DFT results

Formula; Symmetry; System; Functional; Result
LaMgPdAg; R3m; -; r2SCAN; B0 64 GPa
rhombohedral Bi2GeTe4; R-3m; under biaxial strain of +2% in the (10-10) plane, other dimensions fixed; GFN1-xTB (tight binding); "E_strained − E_unstrained 6.362 meV per atom; average in-plane normal stress (+ tensile, − compressive) 1.542 GPa"
Rb2(SH)Br; P21/m; -; r²SCAN+rVV10; "electron occupation of the 4p subshell per rubidium atom 6.0; DOS-weighted average of E − E_VBM over occupied Rb 4p states -9.61 eV; electron occupation of the 1s subshell per hydrogen atom 0.9; DOS-weighted average of E − E_VBM over occupied H 1s states -7.37 eV; electron occupation of the 3p subshell per sulfur atom 5.0; DOS-weighted average of E − E_VBM over occupied S 3p states -0.92 eV"
rhombohedral C6H18B3Cl6N3Pb3; R3c; -; SevenNet-0+D3(BJ) (machine-learned potential); "elastic constant C44 3.67 GPa; Poisson's ratio (Hill) 0.325"
AlB2-type ZrB2; P6/mmm; +2.25% shear strain between [11-20] and [1-100]; HSE12+SOC; lowest optical phonon frequency at Γ (imaginary shown as negative) 465.5 cm-1
trigonal CaMnO6Te(0001) surface; P312; a half layer of Ca termination above 3 O, from the bulk band edges; r²SCAN+U; conduction band minimum below the vacuum level 2.32 eV
orthorhombic BrClCu; Cmc21; -; r²SCAN+rVV10; "m*e (∥ layers) 10 m_e; conduction-band density-of-states effective mass 11 m_e; effective density of states for electrons at T = 300 K 8.7e+20 per cm³; separation between the lowest conduction band and the next one of the same spin 0.00 eV; hole mass 4.9 m_e; hole mass mh along the layers 5.8 m_e"
cubic Cu6LiMn; Fm-3m; -; r2SCAN; "maximum local magnetic moment 3.88 μB; μ_0M_s 0.00 T; unsigned degree of spin polarisation at EF 0.00 %; energy advantage of parallel spin alignment over the best alternative arrangement -42 meV per magnetic atom"